Calculated properties

GLLB-SC run on α-Cd3P2 in No. 137, at the r²SCAN equilibrium geometry finished: calculated least direct gap = 0.46 eV; vs observed: band gap = 0.55 eV (tetragonal, low (cryogenic) temperature)
r²SCAN run on cubic BeCr2Se4 in No. 227 finished: calculated least direct gap = 1.25 eV